Task: estimate the HSE06 result for Cu4Ti3O8 (space group R-3m, rhombohedral).
Answer: cell volume (hexagonal axes, 45 atoms) 532.4 Å³

Q: What does PBEsol give for CrPt9Cu2 (space group P4/mmm, tetragonal)?
A: The unit cell volume is 170.6 Å³, the number of atoms in the cell is 12 and the volume per atom is 14.22 Å³.

Q: What does OFR2 give for Rb2SnCl4I2 (space group I4/mmm, tetragonal)?
A: The volume of the conventional unit cell (Z = 2) is 591.3 Å³.

Task: estimate the SevenNet-0 (machine-learned potential) result for NbZr2SiO8 (space group I-4, tetragonal).
Answer: conventional cell volume 264.3 Å³ and number of formula units Z 2

Q: What does r²SCAN+U give for Cu15Fe3Sc16AlSnO38N (space group P3)?
A: The unit cell volume (Z = 1) is 929.2 Å³ and the volume per atom is 12.39 Å³.

Task: estimate the vdW-DF-C09 result for AlGaHfMoO8 (space group Cm, monoclinic).
Answer: unit cell volume (Z = 2) 298.3 Å³

Task: estimate the r²SCAN+U result for double perovskite La2MnTiO6.
Answer: cell volume 255.8 Å³, number of atoms in the cell 20 and volume per atom 12.79 Å³

Task: estimate the r²SCAN-L result for BaGd2O3 (space group P-3m1) (remark: not the ground state).
Answer: cell volume 98.57 Å³ and number of formula units Z 1

Task: estimate the LDA result for vanadium disulfide (space group P-3m1, trigonal).
Answer: cell volume (Z = 1) 46.60 Å³

Task: estimate the r2SCAN result for ScMn6Si6 (space group P6/mmm).
Answer: cell volume (Z = 1) 168.9 Å³ and volume per atom 12.99 Å³

Task: estimate the optB86b-vdW result for AlB2-type ScB2 (space group P6/mmm).
Answer: unit-cell volume 29.91 Å³ and number of formula units Z 1

Q: What does r2SCAN give for bismuth ferrite (space group Cm, monoclinic)?
A: The conventional cell volume is 270.2 Å³ and the number of formula units Z is 4.

Q: What does AM05 give for CdHg4Se3Te2 (space group Cm, monoclinic)?
A: The unit-cell volume is 614.4 Å³, the number of atoms in the cell is 20 and the volume per atom is 30.72 Å³.

Task: estimate the TM result for D022 TaPd3 (space group I4/mmm, tetragonal).
Answer: unit cell volume (8 atoms) 120.6 Å³ and volume per atom 15.07 Å³

Task: estimate the r²SCAN+rVV10 result for FrAgSnCl2F4 (space group C2, monoclinic).
Answer: cell volume (Z = 2) 445.4 Å³

Q: What does r2SCAN give for AgIn12Sn6 (space group R-3, rhombohedral)?
A: The volume of the unit cell (hexagonal axes) is 1506 Å³, the number of formula units Z is 3 and the volume per atom is 26.42 Å³.

Task: estimate the PBE0 result for Ca3La2Ag3RhF18 (space group P1, triclinic).
Answer: cell volume 375.0 Å³ and number of atoms in the cell 27

Task: estimate the r2SCAN result for Li7SbAs4 (space group C2/c).
Answer: unit cell volume (48 atoms) 928.8 Å³ and volume per atom 19.35 Å³

Task: estimate the HSE06 result for Pb2AlNbO6 (space group Fm-3m, cubic).
Answer: volume of the unit cell 479.8 Å³ and number of formula units Z 4

Q: What does r2SCAN give for Ac2MgO4 (space group I4/mmm, tetragonal)?
A: The volume of the unit cell (56 atoms) is 822.6 Å³.

Q: What does PBE+D3(BJ) give for PbSi4C7 (space group P-6)?
A: The cell volume V is 161.4 Å³, the number of formula units Z is 1 and the volume per atom is 13.45 Å³.

Task: estimate the PBEsol result for Sc4Ir2CoNi (space group C2/m).
Answer: unit cell volume 250.2 Å³ and number of formula units Z 2

Q: What does SevenNet-0 (machine-learned potential) give for Pt2Ge3 (space group P-3m1, trigonal)?
A: The unit-cell volume (Z = 1) is 89.49 Å³.

Q: What does PET-OMAD-S (machine-learned potential) give for Ga2AlPAs2 (space group I-4m2, tetragonal)?
A: The unit cell volume (12 atoms) is 262.5 Å³.